orthorhombic cesium platinum arsenide (Cs$_{2}$PtAs) (space group Amm2, orthorhombic)
functional: r²SCAN+rVV10
unscreened plasma frequency: 1.58 eV
√⟨v_F²⟩: 3.45 ×10⁵ m/s
ρλ: 75.6 ×10⁻¹⁶ Ω m²
smallest intraband plasma frequency: 0.17 eV
maximum plasma frequency: 2.59 eV
product of bulk resistivity and mean free path (ρ$_{0λ}$) along the optimal axis: 32.4 ×10⁻¹⁶ Ω m²

tetragonal PaI$_{4}$F (space group I4/m, tetragonal)
functional: r²SCAN+rVV10
hole effective mass m$_{h}$* in the (001) plane: 2.5 m₀
m$_{h}$* along c: 7.6 m₀